DFT results

Calculations on cubic MnNiBi (space group F-43m) with r²SCAN yield a magnetic moment per formula unit of 4.16 μB.
Calculations on rhombohedral ScCrFeCoO6 (space group R3) with GGA-PBEsol (remark: another spin order may be lower) yield a net magnetic moment of 8.0 μB per formula unit.
Calculations on tetragonal ZrScCo4Al2 (space group P4/mmm) with HSE12s (remark: another spin order may be lower) yield a net moment of 5.36 μB/formula unit.
Calculations on tetragonal SrScSn (space group P4/nmm) with r²SCAN yield a total magnetic moment per formula unit of 1.00 μB.
With r²SCAN, we obtain for monoclinic EuHfGe2O7 (space group C2) a total magnetic moment of 6.98 μB per formula unit.
With r²SCAN, we obtain for orthorhombic U2Ge3Si3 (space group Pmmm) a total magnetic moment of 0.00 μB per formula unit.
With r²SCAN, we obtain for rhombohedral Ra3Re2O9 (space group R-3m) a total magnetic moment of 1.99 μB/formula unit.
Calculations on rhombohedral FeCl2 (space group R-3m) with r²SCAN (remark: other calculations of this phase find no net moment) yield a magnetic moment of 4.00 μB/formula unit.
Calculations on orthorhombic CeNiSi2 (space group Cmcm) with GGA-PBE yield a magnetic moment of 0.00 μB/formula unit.
With r2SCAN+U, we obtain for ilmenite-type ZnMnO3 a magnetic moment of 3.0 μB per formula unit.
Calculations on monoclinic Sc11InAl12N24 (space group Pm) with HSE yield a magnetic moment per formula unit of 0.00 μB.
Calculations on tetragonal BaFe2ZrO6 (space group P4/mmm) with GGA-PBE (remark: another spin order may be lower) yield a magnetic moment per formula unit of 4.96 μB.
With r²SCAN, we obtain for tetragonal Ba5Sc2Hf2O11F2 (space group I4/mmm) a magnetic moment of 0.00 μB/formula unit.
With HSE, we obtain for monoclinic La24Al7VO48 (space group Cm) (remark: the magnetic order is undecided) a net moment per formula unit of 2.00 μB.
With r²SCAN, we obtain for monoclinic Zr8Ta3SbO26 (space group C2) a net magnetic moment of 0.00 μB per formula unit.
Calculations on trigonal Zr8Ti4In4C6Bi3As (space group P-3m1) with GGA-PBEsol yield a magnetic moment per formula unit of 0.00 μB.
Calculations on MnSc2HfSe6 (space group P-3m1) with r2SCAN+rVV10 yield a net moment per formula unit of 0.00 μB.
Calculations on Pb2Ir2O7 (space group Fd-3m) with r²SCAN yield a net moment of 0.00 μB/formula unit.
With r²SCAN, we obtain for tetragonal Y4RhIr3 (space group P4/mmm) a magnetic moment per formula unit of 0.21 μB.
Calculations on CdCo3O4 (space group Pm) with GGA-PBEsol (remark: not the ground state) yield a net moment per formula unit of 8.83 μB.
Calculations on Pt3WO6 (space group R-3) with r²SCAN yield a net moment per formula unit of 0.00 μB.
With GGA-PBE, we obtain for monoclinic Rb2Mn4S5 (space group C2/m) a total magnetization per formula unit of 0.00 μB.
With r²SCAN, we obtain for cubic Ce3AlN (space group Pm-3m) a magnetic moment of 2.83 μB/formula unit.
With r²SCAN, we obtain for trigonal LaRh2O6 (space group P-31m) a total spin moment of 0.00 μB/formula unit.